Calculations on melt-quenched amorphous In0.71Ge0.29O1.645 with r2SCAN+rVV10 (remark: a learned potential made the glass) yield a minimum thermal conductivity at 300 K (Cahill-Pohl model) of 0.88 W m⁻¹ K⁻¹, a Cahill-Pohl minimum thermal conductivity at high temperature of 0.98 W m⁻¹ K⁻¹, a longitudinal sound velocity of 4.86 km/s and a shear-wave velocity V_S of 2.44 km/s.